Calculated properties

When NiMn4O8 (C2/m) (at 600 K) is calculated with r²SCAN+U, the κ_L along a in a single 100 nm grain is 2.2 W/(m·K), the b-axis lattice thermal conductivity of a single 100 nm grain is 9.4 W/(m·K) and the lattice thermal conductivity along the c axis within a single 100 nm grain is 3.2 W/(m·K).

When Ca5MnPb3 (P63/mcm) is calculated with r2SCAN, the NN Ca–Pb separation is 3.12 Å, the NN Ca–Mn separation is 3.31 Å and the shortest Ca–Ca distance is 3.46 Å.

When InAsO₄·H₂O (P-1) is calculated with r2SCAN, the m_e* is 0.39 m_0.

We ran r2SCAN on Zr₂MnIn (Pmma) (remark: With all its spins parallel, the crystal lies 13 meV per spin above this order in r2SCAN, which is far less than in the model. So its spins don't follow the model, and none of these values can be relied on) and found that its average spin moment per Mn atom including induced moments is 2.95 Bohr magnetons.

We ran a learned potential, quasi-harmonic to first order, on a structure that the potential relaxed and DFT didn't on Li₅Zn₂Ni₃In₅O₁₅ (Imm2) and found that its mean linear thermal expansivity at 300 K calculated with a machine-learned force field (MLFF) is 11.4 ppm/°C, its mean α_L (ML potential, 300–1000 K) is 13.1 ppm/°C, its Grüneisen γ (300 K, ML potential) is 1.47, its constant-volume temperature derivative of pressure at 300 K from a machine-learned force field is 4.84 MPa/K, its axial thermal expansivity along a at T = 300 K using a machine-learned force field is 12.3 ppm/°C and its MLIP-predicted axial thermal expansion coefficient α_b at 300 K is 10.7 ppm/°C.

When Ga₂UCl₆ (P2₁/c) is calculated with r²SCAN+U, the electron density-of-states effective mass is 15 m_0, the N_c at 300 K is 1.4e+21 per cm³, the energy separation to the next conduction band of the same spin is 0.00 eV, the ΔE from CBM to opposite-spin CBM is 0.96 eV, the hole effective mass is 15 m_0 and the hole DOS effective mass is 7.8 m_0.

When SrRhCuZn (R3m) is calculated with r2SCAN, the product of resistivity and electron mean free path along the least favourable axis is 31.7 ×10⁻¹⁶ Ω m².

When NaLiSrSe₂ (P3m1) is calculated with r2SCAN, the D_calc is 3.551 g/cm3, the average nearest-neighbor distance is 2.837 Å, the average nearest-neighbor distance around Li (CN = 4) is 2.783 Å and the average nearest-neighbor distance around Na (CN = 4) is 2.785 Å.

When Na3VTe4 (P-43m) is calculated with r2SCAN, the calculated electronic band gap is 1.3 eV.

When LiBeInBr₄ (P2₁/m) is calculated with r²SCAN+rVV10, the V_zz at the Li nucleus is -0.097 ×10²¹ V/m², the (V_xx − V_yy)/V_zz at the Li site is 0.18, the modulus of the lithium nuclear quadrupole coupling e²Qq/h is 0.094 MHz, the highest nuclear quadrupole resonance frequency of lithium is 0.047 MHz, the V_zz at the Be nucleus is 0.061 ×10²¹ V/m² and the (V_xx − V_yy)/V_zz at the Be site is 0.98.

When Ba₃AlSn₂O₉ (P-3m1) is calculated with r2SCAN, the cell length a is 5.742 Å and the lattice constant c is 7.043 Å.

We ran r2SCAN on CsRe₆S₈Br₃ (P2₁/c) and found that its NN Re–S separation is 2.39 Å, its NN Re–Br separation is 2.55 Å and its NN Cs–Br separation is 3.82 Å.

When a (101)-oriented ThFe₂Ge₂ surface (I4/mmm) (7.5-Å-thick slab) is calculated with r2SCAN (remark: doubtful: the cells may differ in a second way, such as a distortion that only some of them made, so their differences needn't come from the stated change), the density of electronic states g(E) within roughly 0.2 eV on either side of the Fermi level is 0.815 states/eV per atom.

We ran r²SCAN+rVV10 on Ba₆AuBi₂I₃ (C2/m) and found that its 5p-projected electron count per Ba site in the occupied bands is 6.0, its occupied Ba 5p band centre relative to the VBM is -14.55 eV, its 5d-projected electron count per Au site in the occupied bands is 9.8, its occupied Au 5d band centre relative to the VBM is -4.61 eV, its 6s-projected electron count per Bi site in the occupied bands is 1.8 and its occupied Bi 6s band centre relative to the VBM is -10.12 eV.

We ran r²SCAN+U on CaBiPuO₆ (P-31c) and found that its V/N is 15 Å^3/atom.

We ran r²SCAN+U on Np₃O₈ (Cmmm) and found that its 6d-projected electron count per Np site in the occupied bands is 1.5, its occupied Np 6d band centre relative to the VBM is -3.75 eV, its 5f-projected electron count per Np site in the occupied bands is 3.5, its occupied Np 5f band centre relative to the VBM is -1.75 eV, its 2p-projected electron count per O site in the occupied bands is 4.5 and its occupied O 2p band centre relative to the VBM is -2.75 eV.